Simulation summary

| formula | space group | functional | magnetic moment [μB per formula unit] |
|---|---|---|---|
| ZnW2Nb4Ti | P4mm | r2SCAN meta-GGA | 0.00 |